Q: What does r2SCAN+rVV10 with HSE06 band edges give for an I_{Se} center in 3R-GaSe (Wyck. 3a, frac. coords. 0 0 0.29)?
A: The zero-phonon line for hole capture in charge state 0 is 1.27 eV, the Franck-Condon shift dFC for capture of a hole by a center of charge 0 is 0.74 eV, the average vibrational quantum for hole capture by a center of charge 0 is 16 meV, the lower bound to the Huang-Rhys S factor for hole capture at a centre in charge state 0 is 47.3, the classical NMP hole-capture barrier (initial charge state 0) is 0.10 eV and the PL peak position for radiative hole capture by the 0 charge state is 0.54 eV.

Q: What does r2SCAN with HSE06 band edges give for a V_{N} center in YWN3 in C2/c (frac. coords [0.13, 0.24, 0.15], Wyckoff symbol 8f) (remark: further charges may be stable)?
A: The E_ZPL (electron capture, initial charge +2) is 2.37 eV, the reorganization energy for electron capture by the q = +2 defect is 0.43 eV, the ⟨ħω⟩ (e⁻ capture, initial q = +2) is 58 meV, the Huang–Rhys factor S (lower bound, electron capture, q = +2) is 7.3, the classical energy barrier to non-radiative electron capture by the defect in charge state +2 is 2.23 eV and the luminescence peak if a centre of charge +2 captures an electron radiatively is 1.95 eV.

Q: What does r2SCAN with HSE06 band edges give for a C_{N} center in ordered Na0.5Li0.5BNH5 in P-1 (2i position, fractional coordinates 0.49, 0.22, 0.12)?
A: The zero-phonon line for hole capture in charge state -1 is 3.75 eV, the Franck-Condon shift dFC for capture of a hole by a center of charge -1 is 1.49 eV, the average vibrational quantum for hole capture by a center of charge -1 is 104 meV, the lower bound to the Huang-Rhys S factor for hole capture at a centre in charge state -1 is 14.3, the classical NMP hole-capture barrier (initial charge state -1) is 0.86 eV and the PL peak position for radiative hole capture by the -1 charge state is 2.27 eV.

Q: What does r2SCAN with HSE06 band edges give for a V_{Ge} center in olivine-type Mg2GeSe4 (remark: further charges may be stable)?
A: The zero-phonon line for hole capture in charge state 0 is 1.28 eV.

Q: What does r2SCAN with HSE06 band edges give for S on N's site in Mg4P6N12S in I-43m?
A: The zero-phonon line for hole capture in charge state -1 is 3.90 eV, the Franck-Condon shift dFC for capture of a hole by a center of charge -1 is 1.33 eV, the average vibrational quantum for hole capture by a center of charge -1 is 75 meV, the classical NMP hole-capture barrier (initial charge state -1) is 1.23 eV, the PL peak position for radiative hole capture by the -1 charge state is 2.56 eV and the spectral width of the emission at room temperature (h⁺ capture, initial q = -1) is 0.79 eV.

Task: estimate the r2SCAN with HSE06 band edges result for Be on B's site in β-B2O3 in Cmc21.
Answer: E_ZPL (electron capture, initial charge 0) 8.94 eV, reorganization energy for electron capture by the q = 0 defect 1.34 eV, ⟨ħω⟩ (e⁻ capture, initial q = 0) 120 meV, Huang–Rhys factor S (lower bound, electron capture, q = 0) 11.2, classical energy barrier to non-radiative electron capture by the defect in charge state 0 10.77 eV and luminescence peak if a centre of charge 0 captures an electron radiatively 7.60 eV

Q: What does r2SCAN with HSE06 band edges give for a V_{F} center in matlockite-type SrClF in P4/nmm?
A: The zero-phonon line for hole capture in charge state 0 is 5.35 eV, the average vibrational quantum for hole capture by a center of charge 0 is 25 meV and the PL peak position for radiative hole capture by the 0 charge state is 3.96 eV.

Task: estimate the r2SCAN+rVV10 with HSE06 band edges result for Hg on Mg's site in Mg2HgSe3 in Cc (site 4a at 0 0.08 0).
Answer: E_ZPL (electron capture, initial charge +2) 1.80 eV

Task: estimate the r2SCAN+rVV10 with HSE06 band edges result for Tb on Mg's site in Mg4TeSe3 in R3m (site 3a at 0 0 0.49) (remark: further charges may be stable).
Answer: zero-phonon line for hole capture in charge state 0 2.04 eV, Franck-Condon shift dFC for capture of a hole by a center of charge 0 0.82 eV, average vibrational quantum for hole capture by a center of charge 0 24 meV, lower bound to the Huang-Rhys S factor for hole capture at a centre in charge state 0 34.0, classical NMP hole-capture barrier (initial charge state 0) 0.45 eV and PL peak position for radiative hole capture by the 0 charge state 1.22 eV

Q: What does r2SCAN with HSE06 band edges give for a N_{O} center in orthorhombic SrZrO3 in Pnma (on the 8d position, fractional coordinates 0.21, 0.54, 0.71) (remark: further charges may be stable)?
A: The E_ZPL (electron capture, initial charge 0) is 3.16 eV, the reorganization energy for electron capture by the q = 0 defect is 1.25 eV, the ⟨ħω⟩ (e⁻ capture, initial q = 0) is 54 meV, the Huang–Rhys factor S (lower bound, electron capture, q = 0) is 23.0 and the luminescence peak if a centre of charge 0 captures an electron radiatively is 1.91 eV.

Task: estimate the r2SCAN+rVV10 with HSE06 band edges result for a N_{S} center in Ag2SnSeS2 in Cmc2_1.
Answer: zero-phonon line for hole capture in charge state -1 0.75 eV, Franck-Condon shift dFC for capture of a hole by a center of charge -1 0.22 eV, average vibrational quantum for hole capture by a center of charge -1 26 meV, classical NMP hole-capture barrier (initial charge state -1) 0.33 eV, PL peak position for radiative hole capture by the -1 charge state 0.54 eV and spectral width of the emission at room temperature (h⁺ capture, initial q = -1) 0.26 eV

Task: estimate the r2SCAN+rVV10 with HSE06 band edges result for a V_{Cl} center in AcCl3 in P6_3/m.
Answer: zero-phonon line for hole capture in charge state 0 4.75 eV, average vibrational quantum for hole capture by a center of charge 0 17 meV and PL peak position for radiative hole capture by the 0 charge state 3.65 eV

Q: What does r2SCAN+rVV10 with HSE06 band edges give for Bi vacancy in SrMg2Bi2 in P-3m1?
A: The zero-phonon line for hole capture in charge state 0 is 0.94 eV, the Franck-Condon shift dFC for capture of a hole by a center of charge 0 is 0.23 eV, the average vibrational quantum for hole capture by a center of charge 0 is 20 meV, the lower bound to the Huang-Rhys S factor for hole capture at a centre in charge state 0 is 11.5, the classical NMP hole-capture barrier (initial charge state 0) is 0.56 eV and the PL peak position for radiative hole capture by the 0 charge state is 0.71 eV.

Q: What does r2SCAN+rVV10 with HSE06 band edges give for a V_{Cl} center in TaI2Cl2 in Immm?
A: The zero-phonon line for hole capture in charge state 0 is 1.37 eV, the Franck-Condon shift dFC for capture of a hole by a center of charge 0 is 0.29 eV, the average vibrational quantum for hole capture by a center of charge 0 is 25 meV, the lower bound to the Huang-Rhys S factor for hole capture at a centre in charge state 0 is 11.6, the classical NMP hole-capture barrier (initial charge state 0) is 0.98 eV and the PL peak position for radiative hole capture by the 0 charge state is 1.07 eV.

Q: What does r2SCAN with HSE06 band edges give for an O_{As} center in chalcopyrite GaAs0.5P0.5?
A: The E_ZPL (electron capture, initial charge 0) is 1.09 eV, the reorganization energy for electron capture by the q = 0 defect is 0.49 eV, the ⟨ħω⟩ (e⁻ capture, initial q = 0) is 10 meV, the Huang–Rhys factor S (lower bound, electron capture, q = 0) is 47.4, the classical energy barrier to non-radiative electron capture by the defect in charge state 0 is 0.18 eV and the luminescence peak if a centre of charge 0 captures an electron radiatively is 0.60 eV.

Task: estimate the r2SCAN with HSE06 band edges result for a V_{O} center in Mg2HfO4 in C2/m (4i position, fractional coordinates 0.16, 0, 0.32) (remark: further charges may be stable).
Answer: zero-phonon line for hole capture in charge state +1 3.09 eV, Franck-Condon shift dFC for capture of a hole by a center of charge +1 1.37 eV, average vibrational quantum for hole capture by a center of charge +1 54 meV, lower bound to the Huang-Rhys S factor for hole capture at a centre in charge state +1 25.5, classical NMP hole-capture barrier (initial charge state +1) 0.54 eV and PL peak position for radiative hole capture by the +1 charge state 1.72 eV

Q: What does r2SCAN with HSE06 band edges give for a Si_{Sn} center in SrSnSi3O9 in P-6c2?
A: The E_ZPL (electron capture, initial charge +1) is 4.58 eV, the reorganization energy for electron capture by the q = +1 defect is 1.47 eV, the ⟨ħω⟩ (e⁻ capture, initial q = +1) is 83 meV, the Huang–Rhys factor S (lower bound, electron capture, q = +1) is 17.7, the classical energy barrier to non-radiative electron capture by the defect in charge state +1 is 1.65 eV and the luminescence peak if a centre of charge +1 captures an electron radiatively is 3.11 eV.

Task: estimate the r2SCAN with HSE06 band edges result for Tb on Hg's site in MgHgSi2P4 in I-4.
Answer: zero-phonon line for hole capture in charge state 0 1.95 eV, Franck-Condon shift dFC for capture of a hole by a center of charge 0 0.19 eV, average vibrational quantum for hole capture by a center of charge 0 22 meV, classical NMP hole-capture barrier (initial charge state 0) 4.11 eV, PL peak position for radiative hole capture by the 0 charge state 1.76 eV and spectral width of the emission at room temperature (h⁺ capture, initial q = 0) 0.24 eV

Task: estimate the r2SCAN with HSE06 band edges result for a Zr_{Nd} center in Nd(SO4)(OH) in P2_1/c.
Answer: zero-phonon line for hole capture in charge state 0 4.98 eV, Franck-Condon shift dFC for capture of a hole by a center of charge 0 1.21 eV, average vibrational quantum for hole capture by a center of charge 0 72 meV, classical NMP hole-capture barrier (initial charge state 0) 2.94 eV, PL peak position for radiative hole capture by the 0 charge state 3.77 eV and spectral width of the emission at room temperature (h⁺ capture, initial q = 0) 0.74 eV

Q: What does r2SCAN with HSE06 band edges give for a Vac_{F} center in NaVO2F2 in P2_1 (Wyck. 2a, frac. coords. 0.36 0.5 0.24) (remark: further charges may be stable)?
A: The zero-phonon line for hole capture in charge state 0 is 2.51 eV, the Franck-Condon shift dFC for capture of a hole by a center of charge 0 is 0.83 eV, the average vibrational quantum for hole capture by a center of charge 0 is 86 meV, the classical NMP hole-capture barrier (initial charge state 0) is 0.84 eV, the PL peak position for radiative hole capture by the 0 charge state is 1.67 eV and the spectral width of the emission at room temperature (h⁺ capture, initial q = 0) is 0.65 eV.

Task: estimate the r2SCAN with HSE06 band edges result for a V_{B} center in beta-SnB4O7 (4b position, fractional coordinates 0.25, 0.82, 0.91) (remark: further charges may be stable).
Answer: E_ZPL (electron capture, initial charge -2) 3.43 eV, reorganization energy for electron capture by the q = -2 defect 1.26 eV, ⟨ħω⟩ (e⁻ capture, initial q = -2) 77 meV, classical energy barrier to non-radiative electron capture by the defect in charge state -2 0.93 eV, luminescence peak if a centre of charge -2 captures an electron radiatively 2.17 eV and emission FWHM at room temperature for electron capture in charge state -2 0.77 eV

Q: What does r2SCAN with HSE06 band edges give for a Pm_{Li} center in LiGeBO4 in I-4 (remark: further charges may be stable)?
A: The zero-phonon line for hole capture in charge state 0 is 3.98 eV, the Franck-Condon shift dFC for capture of a hole by a center of charge 0 is 1.54 eV, the average vibrational quantum for hole capture by a center of charge 0 is 65 meV, the lower bound to the Huang-Rhys S factor for hole capture at a centre in charge state 0 is 23.7, the classical NMP hole-capture barrier (initial charge state 0) is 0.97 eV and the PL peak position for radiative hole capture by the 0 charge state is 2.45 eV.

Q: What does r2SCAN with HSE06 band edges give for Li on Sr's site in Sr2ScTaO6 in P21/c?
A: The E_ZPL (electron capture, initial charge 0) is 4.27 eV, the reorganization energy for electron capture by the q = 0 defect is 1.21 eV, the ⟨ħω⟩ (e⁻ capture, initial q = 0) is 54 meV, the Huang–Rhys factor S (lower bound, electron capture, q = 0) is 22.6, the classical energy barrier to non-radiative electron capture by the defect in charge state 0 is 1.93 eV and the luminescence peak if a centre of charge 0 captures an electron radiatively is 3.06 eV.

Q: What does DD-RSH-CAM give for a Zn_{Si} center in 3C-SiC?
A: The E_ZPL (electron capture, initial charge 0) is 1.44 eV, the reorganization energy for electron capture by the q = 0 defect is 0.32 eV, the ⟨ħω⟩ (e⁻ capture, initial q = 0) is 66 meV, the Huang–Rhys factor S (lower bound, electron capture, q = 0) is 4.8, the classical energy barrier to non-radiative electron capture by the defect in charge state 0 is 1.00 eV and the luminescence peak if a centre of charge 0 captures an electron radiatively is 1.12 eV.

Q: What does r2SCAN with HSE06 band edges give for a N_{O} center in K2NiF4-type Ba2ZrO4 (on the 4c site with fractional coordinates (0, 0.5, 0)) (remark: further charges may be stable)?
A: The E_ZPL (electron capture, initial charge 0) is 2.73 eV.

Task: estimate the r2SCAN+rVV10 with HSE06 band edges result for a Sn_{In} center in YSc2In3Se6 in C2/m (crystallographic site 2d, (x, y, z) = (0, 0.5, 0.5)) (remark: further charges may be stable).
Answer: E_ZPL (electron capture, initial charge -1) 0.42 eV, reorganization energy for electron capture by the q = -1 defect 0.34 eV, ⟨ħω⟩ (e⁻ capture, initial q = -1) 8 meV, Huang–Rhys factor S (lower bound, electron capture, q = -1) 39.9 and classical energy barrier to non-radiative electron capture by the defect in charge state -1 0.00 eV

Q: What does r2SCAN with HSE06 band edges give for a Fe_{Mg} center in ordered Mg0.5Cd0.5SiAs2 in I-4?
A: The zero-phonon line for hole capture in charge state -1 is 1.33 eV, the Franck-Condon shift dFC for capture of a hole by a center of charge -1 is 0.12 eV, the average vibrational quantum for hole capture by a center of charge -1 is 24 meV, the lower bound to the Huang-Rhys S factor for hole capture at a centre in charge state -1 is 5.0, the classical NMP hole-capture barrier (initial charge state -1) is 3.04 eV and the PL peak position for radiative hole capture by the -1 charge state is 1.21 eV.

Task: estimate the r2SCAN with HSE06 band edges result for a V_{Au} center in NaAu(IO3)4 in P1 (remark: further charges may be stable).
Answer: zero-phonon line for hole capture in charge state -1 1.95 eV, Franck-Condon shift dFC for capture of a hole by a center of charge -1 1.16 eV, PL peak position for radiative hole capture by the -1 charge state 0.79 eV and spectral width of the emission at room temperature (h⁺ capture, initial q = -1) 0.59 eV

Q: What does r2SCAN with HSE06 band edges give for a V_{O} center in Al2HfO5 in Cmcm (frac. coords [0, 0.31, 0.56], Wyckoff symbol 8f) (remark: further charges may be stable)?
A: The zero-phonon line for hole capture in charge state 0 is 4.95 eV, the Franck-Condon shift dFC for capture of a hole by a center of charge 0 is 2.13 eV, the average vibrational quantum for hole capture by a center of charge 0 is 58 meV, the lower bound to the Huang-Rhys S factor for hole capture at a centre in charge state 0 is 36.3, the classical NMP hole-capture barrier (initial charge state 0) is 0.94 eV and the PL peak position for radiative hole capture by the 0 charge state is 2.82 eV.

Q: What does r2SCAN with HSE06 band edges give for Sb on Ge's site in Mg2GeO4 in Fd-3m?
A: The zero-phonon line for hole capture in charge state 0 is 3.75 eV.

Q: What does r2SCAN with HSE06 band edges give for a Li_{Sr} center in Sr2Hf3O8 in C2/m?
A: The E_ZPL (electron capture, initial charge 0) is 4.69 eV, the reorganization energy for electron capture by the q = 0 defect is 1.38 eV, the ⟨ħω⟩ (e⁻ capture, initial q = 0) is 47 meV, the Huang–Rhys factor S (lower bound, electron capture, q = 0) is 29.5, the classical energy barrier to non-radiative electron capture by the defect in charge state 0 is 1.99 eV and the luminescence peak if a centre of charge 0 captures an electron radiatively is 3.31 eV.

Task: estimate the r2SCAN with HSE06 band edges result for a H_{i} center in Ba2SrWO6 in R-3.
Answer: zero-phonon line for hole capture in charge state 0 3.90 eV, Franck-Condon shift dFC for capture of a hole by a center of charge 0 0.99 eV, average vibrational quantum for hole capture by a center of charge 0 77 meV, lower bound to the Huang-Rhys S factor for hole capture at a centre in charge state 0 12.9, classical NMP hole-capture barrier (initial charge state 0) 2.15 eV and PL peak position for radiative hole capture by the 0 charge state 2.91 eV